Computed values

Compound; Symmetry; Case; Functional; Result
bromoform (CHBr3); P63; under 1.5 GPa pressure; HSE06+BSE; "binding energy of the lowest direct exciton 1.614 eV; energy of the lowest bright exciton 3.904 eV; refractive index at 589 nm with excitons 2.028"
Ti3SiC; Cmcm; -; r²SCAN; "electrons per atom (filled shells, Ti 3d) 2.9; band centre from the Fermi level (filled shells, Ti 3d) -2.01 eV; electrons per atom (filled shells, Si 3p) 3.2; band centre from the Fermi level (filled shells, Si 3p) -2.99 eV; electrons per atom (filled shells, C 2p) 3.4; band centre from the Fermi level (filled shells, C 2p) -3.43 eV"
IrHf3N; Cmcm; (130) face; r²SCAN; surface energy 1.96 J/m²
AlInCu2S4; I-4; (110) face, terminated by CuInS2 over S, from the bulk band edges; r²SCAN; surface ionization energy 5.35 eV
Ho2O6S; C2/c; holes; HSE; "Seebeck coefficient at 600 K (doping 1e+18 per cm³) 828 μV/K; Seebeck coefficient at 600 K (doping 1e+19 per cm³) 629 μV/K; Seebeck coefficient at 600 K (doping 1e+20 per cm³) 431 μV/K; Seebeck coefficient at 600 K (doping 1e+21 per cm³) 231 μV/K"
InAlN2; Pmn21; -; r²SCAN; "shear modulus (Hill average) 87.19 GPa; Young's modulus (Hill average) 223.3 GPa; Poisson's ratio (Hill average) 0.280; Vickers hardness (empirical estimate) 13.17 GPa; longitudinal speed of sound in a polycrystal 7.188 km/s"
BaCa2Ti2O7; I4/mmm; -; r²SCAN with spin–orbit coupling; "valence spin splitting 0.00 meV; valence spin splitting coefficient α 0.00 eV Å; conduction spin splitting 0.00 meV; conduction spin splitting coefficient α 0.00 eV Å"
Ga2Mg2Se4S; P-3m1; -; HSE06+D3; formation energy -1.08 eV per atom
Li2FrAs; Pmmn; (010) face, 17.6 Å thick layer; HSE; calculated smallest direct gap 1.033 eV
BaSr2Bi2; P-3m1; -; r²SCAN+rVV10; bulk modulus 24 GPa
I4/mmm ZrAl3(001) on Fm-3m NiSi2(110); -; -; r²SCAN+rVV10; "work of separation 2.81 J/m²; shortest distance across 2.51 Å; contact potential -0.42 eV"
TaHfMg; Cmme; -; r²SCAN; "mean Bader charge (Mg) 0.79 e; mean Bader charge (Hf) -0.48 e; mean Bader charge (Ta) -0.24 e"
ZrNb12N; I4/mmm; (110) surface; r²SCAN; work function 4.40 eV
TaTi2SiC4; P3m1; -; HSE; volume 12.6 Å³ per atom
Mg0.125Cd0.25Zn0.625O/ZnO heterostructure on ZnO(0001); -; -; HSE06 with spin–orbit coupling; "electron barrier from the first layer into the second 0.390 eV; calculated first layer's gap 2.053 eV; calculated second layer's gap 2.472 eV"
SnBGe10; P1; middle pair; GFN1-xTB (tight binding); interaction energy of the pair (negative for attraction) -0.032 eV